{"formula": "WTi3O8", "sg": "No. 71", "case": "(0 1 0) facet, 9.8 Å slab", "xc": "MACE-MPA-0 (machine-learned potential)", "E_surf [J m⁻²]": 0.60}
{"formula": "L10 iron platinum", "sg": "No. 123", "case": "(1 0 1) facet", "xc": "r2SCAN meta-GGA", "E_surf [J m⁻²]": 1.85}
{"formula": "ordered Cd0.5Zn0.5S", "sg": "No. 115", "case": "(0 0 1) facet", "xc": "r2SCAN meta-GGA", "E_surf [J m⁻²]": 0.66}
{"formula": "In4SiS4", "sg": "No. 205", "case": "(1 1 1) facet", "xc": "r2SCAN meta-GGA", "remark": "may be polar", "E_surf [J m⁻²]": 0.69}
{"formula": "AuSn", "sg": "No. 62", "case": "(0 0 1) facet, 11.1 Å slab", "xc": "HSE06 hybrid DFT", "remark": "doubtful: it includes the strain energy of another functional's geometry", "E_surf [J m⁻²]": 0.61}
{"formula": "Pt4Si", "sg": "No. 129", "case": "(1 1 1) facet", "xc": "r2SCAN meta-GGA", "E_surf [J m⁻²]": 1.73}
{"formula": "PaAg2", "sg": "No. 191", "case": "(11-20) facet", "xc": "r2SCAN+rVV10", "E_surf [J m⁻²]": 1.86}
{"formula": "Mg4Sn11Te16", "sg": "No. 123", "case": "(1 0 1) facet", "xc": "r2SCAN+rVV10", "E_surf [J m⁻²]": 0.38}